* MnB$_{2}$GeO$_{6}$ (R-3), substitutional tin impurity at the boron site, sublattice concentration 1/8: GGA-PBEsol (remark: doubtful: the moment doesn't fit the electron count, so bands are partly filled on this k-mesh) total spin moment m$_{s}$ of the cell 19.67 μB, maximum site-projected spin moment 4.248 μB
* GaVO$_{3}$ (P6$_{3}$/mmc), substitutional titanium impurity at the gallium site, sublattice concentration 1/8: mTASK total spin moment m$_{s}$ of the cell 17 μB, maximum site-projected spin moment 2.142 μB
* Zn$_{7}$HgSeTe$_{7}$ (Pm), substitutional bismuth impurity at the tellurium site (site 3 of 7), sublattice concentration 1/14: mBJ (remark: doubtful) total spin moment m$_{s}$ of the cell 0.334 μB, maximum site-projected spin moment 0.121 μB
* Al$_{3}$In$_{4}$As$_{4}$Sb$_{3}$ (Cm), neutral vacancy on the indium sublattice (next to 3 As and 1 Sb), periodic cell with 42 atoms: r²SCAN (remark: doubtful) total spin moment m$_{s}$ of the cell 0.048 μB, maximum site-projected spin moment 0.008 μB
* FeLiCsS$_{2}$ (Cmme), substitutional phosphorus impurity at the sulfur site, sublattice concentration 1/12: r2SCAN+rVV10 total spin moment m$_{s}$ of the cell 23 μB, maximum site-projected spin moment 3.387 μB
* UAsS (P4/nmm), neutral vacancy on the arsenic sublattice, periodic cell with 24 atoms: HSE (remark: doubtful) total spin moment m$_{s}$ of the cell 18.93 μB
* PtN2 (Pa-3), Mn substituting for Pt, 12.5% Mn: r2SCAN+SOC total spin moment m$_{s}$ of the cell 3 μB, maximum site-projected spin moment 3.196 μB, maximum absolute site-resolved orbital moment m$_{orb}$ 0.005 μB
* RhAgF$_{4}$ (C2/c), neutral vacancy on the silver sublattice, periodic cell with 24 atoms: WC total spin moment m$_{s}$ of the cell 0.990 μB, maximum site-projected spin moment 0.216 μB
* ZB indium(III) arsenide, substitutional sodium impurity at the indium site, sublattice concentration 1/16: HSE (remark: doubtful) total spin moment m$_{s}$ of the cell 0.230 μB, maximum site-projected spin moment 0.019 μB
* Cd$_{5}$MgSeTe$_{5}$ (Pm), neutral vacancy on the cadmium sublattice (site 3 of 5), periodic cell with 24 atoms: r²SCAN (remark: doubtful: the moment doesn't fit the electron count, so bands are partly filled on this k-mesh) total spin moment m$_{s}$ of the cell 1.538 μB, maximum site-projected spin moment 0.261 μB
* Ga$_{7}$Te$_{10}$ (R32), substitutional cobalt impurity at the tellurium site (site 2 of 5), sublattice concentration 1/20: GGA-PBEsol total spin moment m$_{s}$ of the cell 1 μB, maximum site-projected spin moment 0.825 μB
* NiPt$_{2}$Mg (P4/mmm), neutral interstitial oxygen atom, periodic cell with 32 atoms: HISS total spin moment m$_{s}$ of the cell 8.88 μB, maximum site-projected spin moment 1.456 μB